First-principles data

compound & symmetry & functional & remark & ZrTiSi–ZrTiGe mixing energy (P4/nmm endmembers as reference) [meV/atom] \\
\hline
Zr4Ti4Si3Ge & I4mm & LDA & doubtful: it includes the strain energy of another functional's geometry & -0.020 \\